Simulation summary

At the HSE06 + spin-orbit coupling level, mobile holes (h⁺) in rhombohedral Bi₂ZnZrO₆ (R3) shows a maximum S²σ/τ at 300 K of 33 ×10¹⁰ W/(m K² s), a maximum S²σ/τ at 600 K of 44 ×10¹⁰ W/(m K² s) and a maximum S²σ/τ at 900 K of 44 ×10¹⁰ W/(m K² s).
At the RPA+ on r2SCAN's orbitals level, Ga interstitial migration in carborundum (SiC) (3C, q = +3) (remark: this method missed its lab check) shows a barrier to long-range migration in 3D of 2.66 eV.
At the r2SCAN+rVV10 level, orthorhombic KUSe₃ (Pnma) shows a G of 14 GPa and a Young's modulus E of 35 GPa.
According to r2SCAN+rVV10, monoclinic La₆Ge₂SeS₃ (C2/m) has a C46 of -10.3 GPa.
According to r2SCAN+U+rVV10, trigonal RbInVBr₆ (P3̄1c) has a Curie-Weiss temperature θCW of -24 K.
At the DFT (r2SCAN) level, tetragonal BaPtAgSn₂ (P4/nmm) shows a D(EF) with spin-orbit interaction of 0.45 per eV per atom.
According to DFT (r2SCAN), Sc6Pd5Ge (P2/m) has a ρλ along the worst axis of 16.3 ×10⁻¹⁶ Ω m².
At the r2SCAN+rVV10 level, orthorhombic MgNi₂Bi₄ (Cmcm) shows a bare conduction-electron plasma energy Ep of 4.21 eV, a lowest bare plasma energy over all polarisations of 3.02 eV, a lowest plasmon energy of 15.12 eV, a total solar absorptance of an opaque surface of 42 %, a visible light transmittance of a 10 nm film of 22 % and a spectral extent of optical hyperbolicity of 0.00 eV.
At the PET-OMat-S (machine-learned potential) level, tetragonal SrSe₃ (P4̄2₁m) (remark: without LO-TO splitting) shows a highest phonon wavenumber at q = 0 (without LO–TO splitting) of 242 1/cm.
At the DFT (r2SCAN) level, the (010) orthorhombic YGa surface (Cmcm) (terminated by Y over Ga) shows a γ_surf of 0.85 J m-2.
According to r2SCAN+rVV10, C28H22N4O2 (P-1) has an electron effective mass me* at 21° to [111] of 3.3 m₀ and an electron effective mass me* at 29° to [11̄1̄] of 8.8 m₀.
According to r2SCAN with HSE06 band edges, N on O's site in BaCa2MgSi2O8 (P-3) (site 6g at 0.12 0.35 0.68) has an ε(1+/0) − Ev of 1.35 eV, an Ec − ε(1+/0) of 5.59 eV, an ε(0/1-) − Ev of 2.59 eV and an Ec − ε(0/1-) of 4.34 eV.
According to r2SCAN+rVV10, the WSTe/ZrS₂ vdW heterojunction (remark: unreliable, as it has next to no gap) has an interlayer binding energy per unit area of 16.89 meV Å⁻², a d_interlayer of 3.582 Å and an interface dipole energy of -0.683 eV.
At the DFT (r2SCAN) level, tetragonal SrPdAgGe₂ (I4̄m2) shows an electric field gradient (EFG) Vzz at strontium nuclei of 0.11 ×10²¹ V/m², a ηQ(Sr) of 0.00, a magnitude of the Sr quadrupole coupling constant of 0.834 MHz, a highest-frequency Sr NQR line of 0.139 MHz, an electric field gradient (EFG) Vzz at palladium nuclei of 2.27 ×10²¹ V/m² and a ηQ(Pd) of 0.00.
At the DFT (r2SCAN) level, the Rh_Ir defect (site 2 of 2) in cubic Ti₆Ir₇Al₁₆ (Fm3̄m) (1 in 7) shows an a-axis length of 12.08 Å, an average distance from the dopant site to its 8 nearest neighbors of 2.557 Å and a relative change in volume per atom of -0.090 %.
According to r2SCAN+rVV10, monoclinic BaAgScSe₃ (P2₁/m) has a theoretical band gap of 0.89 eV.
At the r2SCAN+rVV10 level, V5Te6 (C2/m) shows a formation energy from the elements of -0.57 eV atom⁻¹.
According to r2SCAN+D4, monoclinic LaSeS (Cm) (remark: doubtful: it includes the strain energy of another functional's geometry) has a formation energy from the elements of -2.07 eV atom⁻¹.
At the r2SCAN+rVV10 level, monoclinic C₄H₁₀CdN₆OS₂ (P2/c) shows a splitting of the top two valence bands of 0.00 eV.
At the CAM-B3LYP level, monoclinic Ba₆SbB₃S₁₂ (P2₁/c) (on the r2SCAN+rVV10 structure) shows a theoretical smallest valence-to-conduction band separation at the same k-point of 6.22 eV.
According to DFT (r2SCAN), orthorhombic aluminium oxide (Al₂O₃) (Pbca) has a F_vib including zero-point energy at 50 K of 93 meV atom⁻¹, a F_vib including zero-point energy at 100 K of 92 meV atom⁻¹, a F_vib including zero-point energy at 200 K of 89 meV atom⁻¹, a F_vib including zero-point energy at 298 K of 82 meV atom⁻¹, a F_vib including zero-point energy at 600 K of 27 meV atom⁻¹ and a F_vib including zero-point energy at 1000 K of -98 meV atom⁻¹.
According to MACE-MPA-0 (machine-learned potential), TiCu3 (Fm-3m) (on the lattice of VCu3) has a frequency of the lowest Γ-point optical mode (negative values denote imaginary frequencies) of 153.9 1/cm.
At the DFT (r2SCAN) level, rhombohedral InGa₃Al₂N₆ (R3) (-3% biaxial strain in the (11-20) plane) shows a cell volume per atom of 11.2 Å^3/atom.
According to r2SCAN+rVV10, monoclinic V₂TeSe₆ (C2/m) has a theoretical band gap of 0.00 eV.
According to PBEsol+DMFT at 600 K with a fixed double counting, cubic TaMn₃ (Fm3̄m) (double counting: fixed, bands: pbesol, kelvin: 600) has a DMFT magnetic-ion character of the band-edge states (lesser of the two edge values, 0 if there is no gap or a broad band defines it) of 0.00 % and a site-averaged persistent magnetic moment μ_Mn in DMFT of 2.14 Bohr magnetons.
At the DFT (r2SCAN) level, tetragonal Ca₂CoRu₃Ge₄ (P4̄m2) shows a d ln M/d ln V of 9.41 and a modulus of hydrostatic compression of 107 GPa.
According to DFT (r2SCAN), the (110) surface of ScCu4Sn (F-43m) (ending in ScCu2Sn over 2 Cu) has a WF of 4.00 eV.
At the DFT (r2SCAN) level, the (101̄0) trigonal RhSn₄ surface (P3₁21) (terminated by Sn over Sn and RhSn₂) shows a WF of 4.26 eV.
At the r2SCAN+SOC level, tetragonal Nb₇Pt (I4/mmm) (on the lattice of V7Pt) shows a near-Fermi-level density of states (DOS, window half-width ≈ 0.2 eV) of 0.609 states/eV per atom.
At the DFT (r2SCAN) level, the (010) surface of La3BC2N (Cmcm) shows a γ_surf of 0.80 J m-2.
According to DFT (r2SCAN), orthorhombic BaRh₂Cu₃ (Cmcm) has a density of electronic states at εF of 0.48 per eV per atom.
At the r2SCAN+rVV10 level, monoclinic Tl₃Tb₂HoSe₆ (C2/m) shows an electron effective mass for density of states calculations of 3.4 m₀, an effective density of states for electrons at T = 300 K of 1.6e+20 cm^-3, an energy distance from the lowest conduction band to the next of 0.07 eV, a mh of 0.28 m₀, a valence band DOS mass of 0.30 m₀ and a hole effective density of states (Nv) at 300 K of 4.2e+18 cm^-3.